Computed values

Q: What does r2SCAN+rVV10 give for C$_{6}$H$_{8}$O$_{4}$ (P$\bar{1}$)?
A: The distance to the convex hull is 246 meV atom⁻¹, the E$_{coh}$ is 4.71 eV per atom and the density ρ is 1.55 g/cm³.

Task: estimate the r2SCAN+rVV10 result for BaAu2GeS4 (I222).
Answer: distance to the convex hull 16 meV atom⁻¹, E$_{coh}$ 4.14 eV per atom, density ρ 6.17 g/cm³ and formation energy with SOC -0.849 eV per atom